Calculated properties

Q: What does DFT-PBE give for NbCuCs2Se4 in Fddd?
A: The volume of the unit cell (64 atoms) is 2271 Å³.

Q: What does DFT (r2SCAN) give for silver(II,III) oxide (Ag3O4) in P2_1/c?
A: The volume of the unit cell is 182.8 Å³ and the number of atoms in the cell is 14.

Task: estimate the optPBE-vdW result for Li5Pt in C2/m.
Answer: volume of the unit cell 196.0 Å³ and number of atoms in the cell 12

Q: What does DFT-PBE give for Ga2MgSb2 in R-3m?
A: The volume of the unit cell (hexagonal axes) is 404.2 Å³ and the number of formula units Z is 3.

Q: What does DFT-PBEsol give for Pb2CGe in Cm?
A: The volume of the unit cell is 569.4 Å³, the number of formula units Z is 6 and the volume per atom is 23.73 Å³.

Q: What does MACE-MPA-0+D3(BJ) (machine-learned potential) give for BiPb2ScO6 in Imm2?
A: The volume of the unit cell (20 atoms) is 296.0 Å³.

Q: What does DFT (r2SCAN) give for MnTl3 in P42/mnm?
A: The volume of the unit cell (16 atoms) is 427.2 Å³.

Q: What does BEEF-vdW give for A15 trimolybdenum silicide?
A: The volume of the unit cell (Z = 2) is 118.4 Å³.

Task: estimate the GFN1-xTB (tight binding) result for Ga2InP3 in Cmc2_1.
Answer: volume of the unit cell (24 atoms) 561.7 Å³

Task: estimate the mBEEF result for SnLiN in P6_3mc.
Answer: volume of the unit cell 89.42 Å³, number of atoms in the cell 6 and volume per atom 14.90 Å³

Task: estimate the MACE-MPA-0 (machine-learned potential) result for SnAgSb in F-43m.
Answer: volume of the unit cell 327.6 Å³, number of atoms in the cell 12 and volume per atom 27.30 Å³

Q: What does DFT-PBEsol give for Sn2Pb2Se3Te in Pmm2?
A: The volume of the unit cell is 228.6 Å³ and the number of formula units Z is 1.

Q: What does DFT-PBEsol give for CdMgCs2Br6 in P-3m1?
A: The volume of the unit cell is 328.3 Å³ and the number of formula units Z is 1.

Task: estimate the DFT (r2SCAN) result for GaTiOs2 in Fm-3m.
Answer: volume of the unit cell 226.7 Å³ and number of atoms in the cell 16

Q: What does DFT (r2SCAN) give for Au2GaScO6 in P2/m?
A: The volume of the unit cell (10 atoms) is 121.8 Å³.

Q: What does PET-MAD-S 1.6+D3(BJ) (machine-learned potential) give for PbSiP2 in R3m?
A: The volume of the unit cell (hexagonal axes, Z = 3) is 318.8 Å³.

Q: What does DFT (r2SCAN) give for Tb2Mg3Ni3 in Cm?
A: The volume of the unit cell (Z = 2) is 306.4 Å³ and the volume per atom is 19.15 Å³.

Q: What does DFT-PBE give for Co2VTiSi2 in P2_1/m?
A: The volume of the unit cell is 151.0 Å³ and the number of atoms in the cell is 12.

Task: estimate the LAK result for HfTiCN in P4/mmm.
Answer: volume of the unit cell 44.72 Å³, number of atoms in the cell 4 and volume per atom 11.18 Å³

Task: estimate the DFT-PBE result for SbNbSe4 in Cmmm.
Answer: volume of the unit cell 329.5 Å³, number of formula units Z 2 and volume per atom 27.46 Å³

Task: estimate the DFT (r2SCAN) result for eta-Fe3Mo3N in Fd-3m.
Answer: volume of the unit cell (Z = 16) 1388 Å³

Task: estimate the DFT (r2SCAN) result for ZnPbSeTe in P3m1.
Answer: volume of the unit cell 134.9 Å³ and number of formula units Z 1

Task: estimate the DFT (r2SCAN) result for Sc6Lu2SbAs7 in Imm2.
Answer: volume of the unit cell (32 atoms) 697.8 Å³ and volume per atom 21.81 Å³

Q: What does DFT-PBE give for Zn5MgSb4 in P-42m?
A: The volume of the unit cell is 264.6 Å³ and the number of formula units Z is 1.